With hybrid DFT (HSE06), we obtain for BaSrS2 (P63/mmc) a theoretical minimum direct band gap of 3.56 eV and a theoretical band gap with SOC of 3.10 eV.

With DFT (r2SCAN), we obtain for orthorhombic Ca2Cu3As4 (Ibam) a real dielectric function ε1(633 nm) of 5.2 and an ε2 at 633 nm of 16.

With DFT (r2SCAN), we obtain for L11 PtCu a mean atomic volume of 14 Å3/atom.

Calculations on tetragonal LaY2Al3 (P4/mmm) with DFT (r2SCAN) yield a lanthanum 5d occupation number per atom of 2.3, a lanthanum 5d band centre (filled states only, Fermi level at zero) of -1.95 eV, a lanthanum 4f occupation number per atom of 0.2, a lanthanum 4f band centre (filled states only, Fermi level at zero) of -1.10 eV, an yttrium 4d occupation number per atom of 2.2 and an yttrium 4d band centre (filled states only, Fermi level at zero) of -2.14 eV.

Calculations on Pd2Cu5Au5 (C2/m) with DFT (r2SCAN) yield a Vzz(Pd) of 1.04 ×10²¹ V/m², a magnitude of e²qQ/h at the Pd site of 16.7 MHz and a highest ν_NQR(Pd) of 4.92 MHz.

Calculations on tetragonal Sc3PtGa2 (P4/mmm) with DFT (r2SCAN) yield a Vzz(Ga) of 0.51 ×10²¹ V/m², an asymmetry parameter η of the Ga EFG tensor of 0.00, a magnitude of e²qQ/h at the Ga site of 2.13 MHz and a highest ν_NQR(Ga) of 1.06 MHz.

With r2SCAN+rVV10, we obtain for tetragonal ZnGaAlTe4 (I-4) (at 300 K) an intragrain lattice thermal conductivity along a for a grain size of 100 nm of 3.2 W/m·K, a phonon thermal conductivity in the b direction inside one 100 nm grain of 3.2 W/m·K and a κL ∥ c (within one 100 nm grain) of 3.3 W/m·K.

Calculations on hexagonal SnWSe5 (P6_3mc) with r2SCAN+rVV10 yield a mean atomic volume of 25 Å3/atom.

Calculations on a (11-20) slab of rhombohedral Sc4NiPt2Zn (R-3m) (outermost layer Sc4NiPt2Zn, subsurface Sc4NiPt2Zn) with DFT (r2SCAN) yield a surface energy σ of 1.3 J/m2.

Calculations on YCu2AgP2 (P-3m1) with DFT (r2SCAN) yield a minimum copper–phosphorus bond distance d_min of 2.31 Å, a minimum copper–silver bond distance d_min of 2.76 Å and a minimum yttrium–phosphorus bond distance d_min of 2.87 Å.

Calculations on tetragonal CoPd (P4/nmm) with DFT (LDA) yield a theoretical electronic band gap of 0.0 eV. Measurements on Pd0.5Co0.5 (alloy) find a band gap of 0 eV (metallic, no gap).

Calculations on the C-Be pair (C(B)–Be(B)) in zinc-blende BN with hybrid DFT (HSE06) yield a defect magnetic moment μ in the q = 0 state of 0 μB and a defect magnetic moment μ in the q = -2 state of 0 μB.

Calculations on half-Heusler LiInGe (F-43m) with DFT (r2SCAN) yield an interband contribution to ε2 at 0.5 eV of 3.5, an interband contribution to ε2 at 0.75 eV of 5.2, an interband contribution to ε2 at 1 eV of 8.5, an interband contribution to ε2 at 1.25 eV of 12, an interband contribution to ε2 at 1.5 eV of 17 and an interband contribution to ε2 at 2 eV of 18.

Calculations on CeNCl (P4/nmm) with DFT (r2SCAN) yield a me* in the ab plane of 15 m0.

With r2SCAN+rVV10, we obtain for Hg2Sn17 (Fd-3m) a net magnetization of 0.0 μ_B/atom.

With r2SCAN+rVV10, we obtain for monoclinic SrGa2Bi (P2_1/m) a ⟨q_Bader⟩(Sr) of 1.37 e, a ⟨q_Bader⟩(Ga) of -0.31 e and a ⟨q_Bader⟩(Bi) of -0.76 e.

Calculations on cubic Zr4O (Pm-3m) with r2SCAN+rVV10 yield a formation enthalpy of -1.2 eV per atom.

With DFT (r2SCAN), we obtain for orthorhombic RbNaNiP2 (Cmcm) an average electron effective mass of 1.30 m0.

Calculations on tetragonal MnSnGeO6 (P4_2nm) with r2SCAN+U yield a hull distance of 42 meV per atom, a crystal density of 6.19 g/cm^3 and a formation energy with SOC of -1.866 eV per atom.

With DFT (r2SCAN), we obtain for the (010) surface of Cs3BAsP (Cc) a surface energy σ of 0.2 J/m2.

Calculations on Cd2Si2Sb3As (C2) with DFT (r2SCAN) yield a mean atomic volume of 29 Å3/atom.

Calculations on tetragonal NiCoS2 (P-4m2) (+1% uniaxial strain along [100]) with optB88-vdW yield a net magnetization of 0.0 μ_B/atom.

Calculations on tetragonal NiPd5Te (P4/mmm) with DFT (r2SCAN) yield a crystal density of 10.4 g/cm^3.

Calculations on Cs2B12Cl12 (Fm-3) with r2SCAN+rVV10 yield an asymmetry parameter η of the Cl EFG tensor of 0.11, a magnitude of e²qQ/h at the Cl site of 46.5 MHz and a highest ν_NQR(Cl) of 23.3 MHz.

With GFN1-xTB (tight binding), we obtain for PbSi7C8 (F-43m) a lowest ω_opt(Γ) (< 0 if imaginary) of 125.3 cm^-1.

With EAM (force field), we obtain for trigonal Pt2Ag (P-3m1) a mean atomic volume of 15 Å3/atom.

Calculations on GdScAu2Ge2 (P3m1) with hybrid DFT (HSE06) yield a theoretical electronic band gap of 0.0 eV.

Calculations on rhombohedral RbLi6NpO6 (R-3m) with DFT (r2SCAN) yield a conduction-band density-of-states effective mass of 13 m0, an effective density of states in the conduction band at room temperature of 1.2e+21 per cm³, an energy difference from the first conduction band to the next with the same spin of 0.00 eV, an energy offset to the CBM of the other spin channel of 0.49 eV, an effective mass (holes) of 19 m0 and a valence band DOS mass of 7.4 m0.

Calculations on monoclinic Ba3Bi2(PO4)4 (C2/c) with DFT (r2SCAN) yield a Fröhlich coupling constant α for electrons of 12.1 and an average LO phonon energy of 41 meV.

Calculations on monoclinic Fr2MoO2S2 (C2/c) with r2SCAN+rVV10 yield a Vzz(O) of -1.82 ×10²¹ V/m², an asymmetry parameter η of the O EFG tensor of 0.09, a magnitude of e²qQ/h at the O site of 1.13 MHz, a highest ν_NQR(O) of 0.338 MHz, a Vzz(S) of 3.22 ×10²¹ V/m² and an asymmetry parameter η of the S EFG tensor of 0.81.

Calculations on a (001) slab of tetragonal NaGaH4 (I4_1/a) with DFT (r2SCAN) yield a surface ionization potential of 6.6 eV.

Calculations on triclinic Mg2In3Ga4 (P-1) with DFT (r2SCAN) yield a C45 of 2.5 GPa, a C46 of -3.8 GPa and a C56 of -2.3 GPa.